First-principles data

Formula & Space group & Functional & Result \\
\hline
LiBaGaSb2 (lithium barium gallium antimonide) & I-4m2 & MACE-MPA-0 (machine-learned potential) & cell volume V (Z = 2) 285.9 Å³ \\
TiPt5 & Cmmm & r²SCAN+rVV10 & cell volume V 179.8 Å³; number of formula units Z 2 \\
CuGa2AsSe2 & I-4m2 & r2SCAN meta-GGA & cell volume V 265.8 Å³; number of formula units Z 2 \\
O4SiSn & Cmmm & SevenNet-0 (machine-learned potential) & cell volume V (12 atoms) 122.8 Å³ \\
intermetallic ScTi2W & Fm-3m & r2SCAN meta-GGA & cell volume V 284.8 Å³; number of formula units Z 4 \\
ilmenite-type sodium metabismuthate & - & DFT (PBE) & cell volume V (hexagonal axes, 30 atoms) 465.8 Å³; volume per atom 15.53 Å³ \\
S4Te2Ti3 & C2/m & DFT-LDA & cell volume V (Z = 2) 378.0 Å³; volume per atom 21.00 Å³ \\
WSeBr4 & Cm & r²SCAN+rVV10 & cell volume V 716.2 Å³; number of atoms in the cell 24 \\